{"formula": "orthorhombic Sc₆Co₅Pt", "sg": "Cmmm", "xc": "r²SCAN", "energy above hull [meV/atom]": 0.0, "cohesive energy [eV/atom]": 4.95, "states at Fermi level [per eV per atom]": 0.35, "unenhanced Sommerfeld coefficient [mJ/(mol K²)]": 10.0, "density [g/cm³]": 6.59, "formation energy with spin-orbit coupling [eV/atom]": -0.491}
{"formula": "C15 TiCo₂", "sg": "Fd-3m", "xc": "r²SCAN", "energy above hull [meV/atom]": 48, "cohesive energy [eV/atom]": 4.94, "states at Fermi level [per eV per atom]": 0.72, "unenhanced Sommerfeld coefficient [mJ/(mol K²)]": 5.07, "density [g/cm³]": 7.36}
{"formula": "tetragonal Sr₃Mn₂O₅Cl₂", "sg": "I4/mmm", "xc": "r²SCAN+U", "energy above hull [meV/atom]": 1, "states at Fermi level [per eV per atom]": 0.18, "unenhanced Sommerfeld coefficient [mJ/(mol K²)]": 5.2, "density [g/cm³]": 4.67}
{"formula": "trigonal ZrSeS", "sg": "P3m1", "xc": "r²SCAN+rVV10", "vibrational entropy (50 K) [J/(mol K)]": 10.2, "vibrational entropy (100 K) [J/(mol K)]": 31.5, "vibrational entropy (200 K) [J/(mol K)]": 69.6, "vibrational entropy (298 K) [J/(mol K)]": 96.3, "vibrational entropy (600 K) [J/(mol K)]": 146.4, "vibrational entropy (1000 K) [J/(mol K)]": 184.2}